Computed values

[PBEsol] Zn₃Mn₂Hf (P4/mmm): unit-cell volume (6 atoms) = 86.62 Å³
[HSE06] Sc₃Si₂ (P4/mbm): unit-cell volume = 193.3 Å³, number of atoms in the cell = 10, volume per atom = 19.33 Å³
[PET-MAD-S 1.6 (machine-learned potential)] Cd₃B₂Si₃C₂ (P6̄m2): unit-cell volume = 142.8 Å³, number of formula units Z = 1
[HSE06] HfMn₂GeN₄ (Cm) (remark: not the ground state): unit-cell volume (Z = 2) = 243.2 Å³
[r²SCAN+rVV10] rock-salt BaTe: unit-cell volume = 345.3 Å³, number of atoms in the cell = 8
[r2SCAN] LaNiP (P63/mmc): unit-cell volume (Z = 4) = 229.9 Å³, volume per atom = 19.16 Å³
[r2SCAN] Si4O7Te (Cmc21): unit-cell volume = 2204 Å³, number of formula units Z = 8
[r2SCAN] Ga₃InPd₁₈Ta₂ (I4/mmm): unit-cell volume (48 atoms) = 723.5 Å³, volume per atom = 15.07 Å³
[PBEsol] Rb₂Ge₂SbBi (Cm): unit-cell volume = 411.0 Å³, number of formula units Z = 2
[PBEsol0+SOC] SnGa₄Sb₂Te (I4̄2m): unit-cell volume = 455.2 Å³, number of formula units Z = 2, volume per atom = 28.45 Å³
[HISS] ZnPd₃Y₂Si₄ (P4̄m2): unit-cell volume = 169.0 Å³, number of atoms in the cell = 10
[r2SCAN] In₂Ba (P4/nmm): unit-cell volume (Z = 2) = 207.1 Å³, volume per atom = 34.51 Å³
[r2SCAN] CuMg₃Sr (Pm3̄m): unit-cell volume (Z = 1) = 128.8 Å³, volume per atom = 25.75 Å³
[r²SCAN+U+rVV10] FeO (C2/c): unit-cell volume (Z = 4) = 81.44 Å³
[PBE] NbSiC₂ (P6₃mc): unit-cell volume (16 atoms) = 198.4 Å³, volume per atom = 12.40 Å³
[OFR2] ZrS₃ (P2₁/m): unit-cell volume = 166.8 Å³, number of atoms in the cell = 8
[r2SCAN] Ir₆TiMg₅ (Immm): unit-cell volume = 352.5 Å³, number of atoms in the cell = 24
[HISS] Hf2Nb2Cu (I4/mmm): unit-cell volume = 185.3 Å³, number of formula units Z = 2
[CHGNet 0.3.0 (machine-learned potential)] CoCN₂ (P6₃/mmc): unit-cell volume (Z = 2) = 80.23 Å³, volume per atom = 10.03 Å³
[r2SCAN] Nb₂Be₂MgS₆ (Pc): unit-cell volume = 370.9 Å³, number of atoms in the cell = 22
[r²SCAN+D3(BJ)] LiRb₂CsF₄ (Imm2): unit-cell volume = 317.4 Å³, number of formula units Z = 2, volume per atom = 19.84 Å³
[rMS-RPBEl] WMoInKO₈ (P3m1): unit-cell volume = 240.4 Å³, number of atoms in the cell = 12
[rev-vdW-DF2] Ga₂SbCl (P6̄m2): unit-cell volume = 227.4 Å³, number of atoms in the cell = 8, volume per atom = 28.43 Å³
[vdW-DF-cx] antifluorite PbMg₂: unit-cell volume = 326.7 Å³, number of formula units Z = 4